DFT results

[SevenNet-l3i5 (machine-learned potential)] rutile SnO2 (P42/mnm): unit cell volume = 75.66 Å³, number of formula units Z = 2